First-principles data

At the r2SCAN+rVV10 level, a neutral Mg vacancy in Cu2MgSiTe4 (No. 121) (Mg-rich) shows a defect formation energy without geometry optimisation of 2.68 eV and a net magnetic moment change Δμ of 0.0 μ_B.
According to r²SCAN, the 193Ir Mössbauer effect in CsHgIrF<sub>6</sub> (P312) has an Ir Mössbauer shift δ (w.r.t. Ir metal) of -2.74 mm/s.
According to HSE, a neutral Mg vacancy (site 1 of 5) in Mg14InBi (P4/mmm) (32-atom cell, from the pure elements) (remark: doubtful: it includes the strain energy of another functional's geometry) has an E<sub>f</sub> of 0.65 eV.
At the r2SCAN+SOC level, the L12 Pt<sub>3</sub>In(311) surface (7.2 Å film) (remark: doubtful: it includes the strain energy of another functional's geometry) shows a surface formation energy of 1.75 J/m^2.
According to r2SCAN+rVV10, KTl2GaCl6 (P-3m1) has a ΔE(VB1–VB2) of 0.04 eV.
At the r²SCAN level, CaSnO<sub>3</sub> (calcium metastannate) (I4/mcm) shows an in-plane (ab) electron effective mass of 0.34 mₑ and an electron effective mass along c of 0.32 mₑ.
According to r²SCAN, SmMn4Co8 (I4/mmm) (remark: metallic, and in good metals electrons carry most of the heat) has a Pugh ratio (K/G) of 2.03, a longitudinal sound velocity v<sub>L</sub> of 5.09 km s⁻¹, a transverse speed of sound of 2.77 km s⁻¹, an average sound speed v<sub>avg</sub> of 3.09 km s⁻¹, a Debye temperature of 389 K and a minimum lattice contribution to the thermal conductivity of 1.1 W/(m·K).
According to mTASK, RaMgBiH (P3m1) has a m<sub>e</sub>* of 0.23 mₑ.